Simulation summary

Mo0.619Cr0.381Si2 in P6222, statistically disordered mixed crystal by r2SCAN -> mean nearest neighbour distances (Mo–Si) 2.59 Å, mean nearest neighbour distances (Cr–Si) 2.55 Å
Nb0.733Ti0.267C in Fm-3m, statistically disordered mixed crystal by r2SCAN -> mean nearest neighbour distances (Nb–C) 2.23 Å, mean nearest neighbour distances (Ti–C) 2.20 Å
Ti0.25Sn0.75S2 in Fd-3m, statistically disordered mixed crystal by r2SCAN -> mean nearest neighbour distances (Ti–S) 2.47 Å, mean nearest neighbour distances (Sn–S) 2.57 Å
MgSeS (24.4% S) in F-43m, statistically disordered mixed crystal by r²SCAN+rVV10 -> mean nearest neighbour distances (Mg–Se) 2.56 Å, mean nearest neighbour distances (Mg–S) 2.47 Å